Calculated properties

r²SCAN+rVV10 gives SnGe₃Te₄ (space group R3m) a mean Bader basin volume (Sn) of 24.1 Å³, a mean Bader basin volume (Ge) of 22.1 Å³ and a mean Bader basin volume (Te) of 35.0 Å³.
r²SCAN+rVV10 predicts that PaTa₆Cl₁₈ (space group R3̄) has a shear modulus of 15.4 GPa, a Young's modulus of 36.7 GPa, a Poisson ratio of 0.19, a density of 5.11 g/cm³, a hydrostatic bulk modulus of 19.7 GPa and a universal anisotropy index of 1.0.
HSE06+D3 predicts that CS₁₄ (space group R3̄m) (at 6 GPa) has a theoretical band gap of 3.21 eV.
r²SCAN+U gives Na₃Ni₂GaO₆ (space group C2/m) an energy above hull of 9 meV/atom and a density of 4.89 g/cm³.
PBEsol predicts that Hf₅Ru₄Ni (space group P4/mmm) has a bulk modulus of 200 GPa.
r2SCAN gives ScCoIr₂Ga₄ (space group R3̄m) a formation energy of -0.50 eV per atom.
r2SCAN predicts that CuNbF₆ (space group P3̄1c) has a nearest neighbours (Nb–F) of 1.92 Å and a nearest neighbours (Cu–F) of 2.14 Å.
r²SCAN+U+rVV10 predicts that Zn₂MnSnO₆ (space group P1) has a formation energy of -1.82 eV per atom.
HSE06+SOC predicts that GeAs2-type silicon diphosphide has a undoped Seebeck coefficient with scattering by density of states (900 K) of -513 μV/K.
SG4 gives Cs₂Li₃At₅ (space group C2/m) (remark: doubtful: it includes the strain energy of another functional's geometry) a formation energy of -1.24 eV per atom.
GW (G₀W₀@PBE) gives hafnium germanate (HfGeO₄) (space group I4̄m2) a theoretical smallest direct gap of 5.393 eV.
r2SCAN gives Y₆MgPd₂ (space group Immm) a magnetisation of 0.014 T and a spin polarisation at Fermi level of -14 %.
r²SCAN+rVV10 gives Co₂Si(001) on a LaS(100) substrate a work of separation of 2.31 J/m², a shortest distance across of 2.26 Å and a contact potential of 2.73 eV.
r2SCAN predicts that Ti4O3N (space group Pm-3m) has a bulk modulus of 230 GPa.
r2SCAN gives Sc₆Ru₅Pt (space group Cmmm) an elastic constant (C11) of 236 GPa, an elastic constant (C12) of 130 GPa, an elastic constant (C13) of 94.1 GPa, an elastic constant (C22) of 238 GPa, an elastic constant (C23) of 94.9 GPa and an elastic constant (C33) of 272 GPa.
r²SCAN+SOC predicts that C₁₄H₁₆N₆O₄ (space group P2₁) has a valence spin splitting of 0.00 meV and a conduction spin splitting of 0.00 meV.